Computed values

GaCuSeS [Cc] by DFT (r2SCAN) => largest shear thickness coupling k2 0.1 %, largest clamped film e31f 0.07 C/m², largest harvesting figure 0.1 GPa
InScY2S6 [R3] by DFT (r2SCAN) => largest shear thickness coupling k2 1.1 %, largest clamped film e31f 0.22 C/m², largest harvesting figure 0.3 GPa
K5La4Si4O16F [I-4] by DFT (r2SCAN) => largest shear thickness coupling k2 0.1 %, largest clamped film e31f 0.17 C/m², largest harvesting figure 0.25 GPa
Y2MnO4(AsO4) [I-4m2] by r2SCAN+U and HSE06 => largest shear thickness coupling k2 0.5 %, largest clamped film e31f 0.50 C/m², largest harvesting figure 2.0 GPa
ordered Mg0.8Cd0.2S [P3m1] by DFT (r2SCAN) => largest shear thickness coupling k2 8.5 %, largest clamped film e31f 0.53 C/m², largest harvesting figure 4.2 GPa
WPdSrO6 [P312] by DFT (r2SCAN) => largest shear thickness coupling k2 1.2 %, largest clamped film e31f 0.44 C/m², largest harvesting figure 1.3 GPa
Ca3Ti2O7 [Cmc21] by DFT (r2SCAN) => largest shear thickness coupling k2 14.4 %, largest clamped film e31f 2.61 C/m², largest harvesting figure 9.6 GPa
half-Heusler zirconium nickel tin [F-43m] by DFT (r2SCAN) => largest shear thickness coupling k2 0.0 %, largest clamped film e31f 0.10 C/m², largest harvesting figure 0.05 GPa
iron oxyfluoride [Pmn2_1] by r2SCAN+U and HSE06 => largest shear thickness coupling k2 5.7 %, largest clamped film e31f 1.15 C/m², largest harvesting figure 10.0 GPa
alpha-cadmium sulfate by DFT (r2SCAN) => largest shear thickness coupling k2 28.8 %, largest clamped film e31f 1.74 C/m², largest harvesting figure 35.4 GPa
ordered ZnTe0.5S0.5 [Cm] by DFT (r2SCAN) => largest shear thickness coupling k2 0.0 %, largest clamped film e31f 0.05 C/m², largest harvesting figure 0 GPa
La2CaSe4 [I-42d] by r2SCAN+rVV10 and r2SCAN => largest shear thickness coupling k2 1.9 %, largest clamped film e31f 0.42 C/m², largest harvesting figure 0.92 GPa
La5InSe8 [I-4] by r2SCAN+rVV10 and r2SCAN => largest shear thickness coupling k2 3.2 %, largest clamped film e31f 0.61 C/m², largest harvesting figure 1.6 GPa
SrLaAl3O7 [Cmm2] by DFT (r2SCAN) => largest shear thickness coupling k2 4.5 %, largest clamped film e31f 0.62 C/m², largest harvesting figure 4.0 GPa
VLa4OSe6 [P6_3mc] by r2SCAN and PBEsol+U => largest shear thickness coupling k2 0.7 %, largest clamped film e31f 0.16 C/m², largest harvesting figure 0.13 GPa
K2CoV2O7 [P-421m] by r2SCAN+U and HSE06 => largest shear thickness coupling k2 0.4 %, largest clamped film e31f 0.08 C/m², largest harvesting figure 0.15 GPa
Zn4CdSe4S [Imm2] by DFT (r2SCAN) => largest shear thickness coupling k2 0.2 %, largest clamped film e31f 0.08 C/m², largest harvesting figure 0.1 GPa
ZnSrBaN2 [I4mm] by DFT (r2SCAN) => largest shear thickness coupling k2 1.9 %, largest clamped film e31f 0.52 C/m², largest harvesting figure 1.7 GPa
Hf2Pt2GaSb [I-42d] by DFT (r2SCAN) => largest shear thickness coupling k2 0.4 %, largest clamped film e31f 0.24 C/m², largest harvesting figure 0.35 GPa
CaV4O10 [Pmm2] by r2SCAN+U and HSE06 => largest shear thickness coupling k2 1.0 %, largest clamped film e31f 0.20 C/m², largest harvesting figure 0.43 GPa
ordered Cd0.8Zn0.2Te [R3m] by r2SCAN+rVV10 and r2SCAN => largest shear thickness coupling k2 0.2 %, largest clamped film e31f 0.07 C/m², largest harvesting figure 0.1 GPa
BaSrAg2Se2F2 [P4mm] by DFT (r2SCAN) => largest shear thickness coupling k2 0.6 %, largest clamped film e31f 0.16 C/m², largest harvesting figure 0.24 GPa
InAg2AsS4 [P1] by DFT (r2SCAN) => largest shear thickness coupling k2 42.2 %, largest clamped film e31f 1.72 C/m², largest harvesting figure 13.0 GPa